crystal & symmetry & case & theory & remark & result \\
\hline
anti-CdI2-type dititanium monoxide & - & - & PBEsol+U & - & wavenumber of the lowest-lying optical phonon at the Brillouin zone centre (negative if imaginary) 176.6 cm^-1 \\
YCuAl & P-62m & - & r²SCAN & - & formation enthalpy -0.49 eV atom⁻¹ \\
LiVMoO6 & P21/m & - & r²SCAN+rVV10 & - & density 4.02 g/cc; energy above the convex hull of competing phases 7 meV/atom; atomization energy per atom 5.64 eV atom⁻¹ \\
monoclinic La4B4Br5 & C2/m & - & r²SCAN+rVV10 & - & C11 76.4 GPa; C12 9.4 GPa; C13 10.5 GPa; C22 143 GPa; C23 20.2 GPa; C33 35.6 GPa \\
cubic TaMnCoGa & F-43m & - & HSE & - & ε∞ 22.9; refractive index 4.78; birefringence 0.000; sub-gap reflectivity R 0.428; electronic part of the polarisability (αel) 10.7 Å³ per formula unit \\
wurtzite zinc monoxide & P63mc & nitrogen incorporated on the oxygen sublattice paired with magnesium incorporated on the zinc sublattice & HSE & shallow levels aren't counted & lower limit of the stable charge-state range -1 e \\
orthorhombic VW3Mo8 & Immm & - & r²SCAN & - & EFG tensor eigenvalue Vzz for V -0.45 ×10²¹ V/m²; (Vxx − Vyy)/Vzz at the V site 0.11; magnitude of the V quadrupole coupling constant 0.568 MHz; maximum vanadium nuclear quadrupole resonance (NQR) frequency 0.122 MHz \\
orthorhombic CuScOSe & P2221 & - & r²SCAN & - & effective mass of electrons 1.10 m0 \\
tetragonal Sr2TeF2 & I4/mmm & valence-band holes & HSE06 + SOC & - & S (300 K, doping 1e+18 cm⁻³) 670 uV/K; S (300 K, doping 1e+19 cm⁻³) 472 uV/K; S (300 K, doping 1e+20 cm⁻³) 274 uV/K; S (300 K, doping 1e+21 cm⁻³) 93 uV/K \\
rhombohedral SrNiF6 & R-3m & nickel vacancy defect & r²SCAN with HSE06 band edges & further charges may be stable & number of unpaired electrons in the +1 charge state 1; number of unpaired electrons in the 0 charge state 4; number of unpaired electrons in the -1 charge state 1; number of unpaired electrons in the -2 charge state 0.00; number of unpaired electrons in the -4 charge state 0.00 \\
orthorhombic MoMnIrNi & Pmmm & - & GGA-PBEsol & doubtful & wavenumber of the lowest-lying optical phonon at the Brillouin zone centre (negative if imaginary) 138.3 cm^-1 \\
GaS & R-3m & S vacancy & r²SCAN+rVV10 with HSE06 band edges & - & E_ZPL (hole capture, initial charge -1) 1.48 eV; structural relaxation energy after a defect of charge -1 captures a hole 0.49 eV; average vibrational quantum for hole capture by a center of charge -1 24 meV; lower-bound estimate of the Huang–Rhys parameter S for hole trapping in charge state -1 20.5; classical barrier for nonradiative hole capture in charge state -1 0.51 eV; peak photon energy emitted if hole capture by the -1 charge state is radiative 0.99 eV \\
rhombohedral Nb2Mn3Mo & R-3m & - & GGA-PBEsol & - & computed band gap 0.00 eV \\
tetragonal MgNiIrSn & I-4m2 & - & r²SCAN & - & 450 nm reflectance 47 %; 550 nm reflectance 51 %; 633 nm reflectance 55 %; 650 nm reflectance 55 % \\
amorphous SiSrTiON (21 at.% Si, 20.6 at.% Sr, 2.2 at.% Ti, 34.2 at.% O and 21.9 at.% N) & - & - & HSE & a learned potential made the glass & computed gap with tail states 3.677 eV \\
trigonal Cd5SnS4Se2 & P-3m1 & - & GGA-PBEsol & - & wavenumber of the lowest-lying optical phonon at the Brillouin zone centre (negative if imaginary) 38.25 cm^-1 \\